First-principles data

r2SCAN+rVV10 gives orthorhombic antimony(III) oxyfluoride (Pnma, No. 62) an electron mass within layers of 0.51 m_e, an electron density of states mass of 0.68 m_e, an effective density of conduction states at 300 K of 1.4e+19 per cm³, a distance to the next conduction band of 0.13 eV, a hole mass of 2.9 m_e and a hole mass within layers of 6.6 m_e.
r2SCAN+rVV10 predicts that monoclinic Cu<sub>2</sub>PdF<sub>8</sub> (C2/m, No. 12) has an electron mass within layers of 5.0 m_e, an electron density of states mass of 5.9 m_e, an effective density of conduction states at 300 K of 3.6e+20 per cm³, a distance to the next conduction band of its spin of 0.07 eV, a hole density of states mass of 34 m_e and an effective density of valence states at 300 K of 4.9e+21 per cm³.
r2SCAN+rVV10 predicts that triclinic C<sub>7</sub>H<sub>7</sub>N<sub>2</sub>O<sub>8</sub>Pr (P-1, No. 2) has an electron mass within layers of 9.0 m_e, an electron density of states mass of 7.4 m_e, an effective density of conduction states at 300 K of 5e+20 per cm³, a distance to the next conduction band of 0.11 eV, a hole mass of 45 m_e and a hole mass within layers of 49 m_e.
r2SCAN+rVV10 predicts that triclinic C<sub>10</sub>H<sub>8</sub>MnN<sub>6</sub>O<sub>4</sub>S<sub>2</sub> (P-1, No. 2) has an electron mass within layers of 2.7 m_e, an electron density of states mass of 3.5 m_e, an effective density of conduction states at 300 K of 1.7e+20 per cm³, a distance to the next conduction band of its spin of 0.12 eV, a hole mass of 20 m_e and a hole mass within layers of 17 m_e.
r2SCAN+rVV10 gives orthorhombic UGeTe<sub>4</sub> (Cmc2<sub>1</sub>, No. 36) an electron mass within layers of 4.6 m_e, an electron density of states mass of 8.1 m_e, an effective density of conduction states at 300 K of 5.7e+20 per cm³, a distance to the next conduction band of its spin of 0.00 eV, a hole mass of 4.3 m_e and a hole mass within layers of 2.9 m_e.
r2SCAN+rVV10 gives RhS2O6F2 (P-1) an electron mass within layers of 13 m_e, an electron density of states mass of 9.7 m_e, an effective density of conduction states at 300 K of 7.6e+20 per cm³, a distance to the next conduction band of its spin of 0.58 eV, a hole mass of 7.8 m_e and a hole mass within layers of 5.3 m_e.
r2SCAN+rVV10 predicts that monoclinic ordered SnSe<sub>0.5</sub>S<sub>1.5</sub> (Cm, No. 8) has an electron mass within layers of 0.39 m_e, an electron density of states mass of 1.5 m_e, an effective density of conduction states at 300 K of 4.5e+19 per cm³, a distance to the next conduction band of 0.14 eV, a hole mass of 0.77 m_e and a hole mass within layers of 0.55 m_e.
r2SCAN+rVV10 predicts that monoclinic PbSiSe<sub>3</sub> (C2/m, No. 12) has an electron mass within layers of 0.35 m_e, an electron density of states mass of 0.41 m_e, an effective density of conduction states at 300 K of 6.6e+18 per cm³, a distance to the next conduction band of 0.81 eV, a hole mass of 1.1 m_e and a hole mass within layers of 0.81 m_e.
r2SCAN+rVV10 predicts that monoclinic YPaS<sub>4</sub> (C2/m, No. 12) has an electron mass within layers of 3.5 m_e, an electron density of states mass of 9.0 m_e, an effective density of conduction states at 300 K of 6.8e+20 per cm³, a distance to the next conduction band of 0.00 eV, a hole mass of 0.89 m_e and a hole mass within layers of 0.79 m_e.
Measurements on SnS (orthorhombic, Pnma) find a hole mass of 0.95 m_e (density-of-states). r2SCAN+rVV10 predicts that orthorhombic tin monosulfide (Cmcm, No. 63) has an electron mass within layers of 0.50 m_e, an electron density of states mass of 0.75 m_e, an effective density of conduction states at 300 K of 1.6e+19 per cm³, a distance to the next conduction band of 2.15 eV, a hole mass of 1.4 m_e and a hole mass within layers of 2.0 m_e.